β-Ca₂SiO₄ in P2₁/c (site: Ca2) was studied in r2SCAN+U ΔSCF, scaled to measurement, where its position of the lowest-energy 4f-5d absorption band of trivalent cerium equals 3.46 eV and its emission energy Eem of the 5d → 4f transition of Ce³⁺ equals 2.91 eV.